DFT results

When MnFeRh6 in P4/mmm is calculated with r2SCAN meta-GGA, the magnetization M is 0.07 μ_B/atom. When ScAgGa in P63/mmc is calculated with r2SCAN meta-GGA, the magnetization M is 0.05 μ_B/atom. We ran r2SCAN+U on LiFeMoO$_{4}$Cl in P2$_{1}$/m, monoclinic and found that its magnetization M is 0.00 μ_B/atom. We ran r2SCAN+rVV10 on FeVTe$_{4}$ in C2/m, monoclinic and found that its magnetization M is 0.00 μ_B/atom. When Ba$_{3}$Fe$_{2}$O$_{6}$ in R$\bar{3}$, rhombohedral is calculated with r2SCAN meta-GGA, the magnetization M is 0.00 μ_B/atom. We ran HSE06 hybrid DFT on Fe$_{2}$Pt$_{3}$Ni in C2/m, monoclinic and found that its magnetization M is 1.55 μ_B/atom. We ran r2SCAN meta-GGA on ScZr$_{2}$Ag in P4mm, tetragonal and found that its magnetization M is 0.00 μ_B/atom. When GdYIr3Ga in R3m is calculated with r2SCAN+SOC, the magnetization M is 1.18 μ_B/atom. When FeAlGe in I4mm, tetragonal is calculated with r2SCAN meta-GGA, the magnetization M is 0.00 μ_B/atom. We ran r2SCAN+U on Sr$_{2}$MnZrO$_{6}$ in Fm$\bar{3}$m, cubic and found that its magnetization M is 0.00 μ_B/atom. We ran r2SCAN+rVV10 on CaB2C2 in I4/mcm and found that its magnetization M is 0.00 μ_B/atom. When LuMn$_{2}$Ge$_{2}$ in I4/mmm, tetragonal is calculated with r2SCAN meta-GGA, the magnetization M is 0.00 μ_B/atom.